DFT results

Q: What does PET-OMat-S (machine-learned potential) give for NaMnSb2 (P4/nmm)?
A: The volume of the conventional unit cell is 207.0 Å³, the number of formula units Z is 2 and the volume per atom is 25.88 Å³.

Task: estimate the HSE06+D3(BJ) result for uzonite (tetraarsenic pentasulfide).
Answer: volume of the conventional unit cell (18 atoms) 425.4 Å³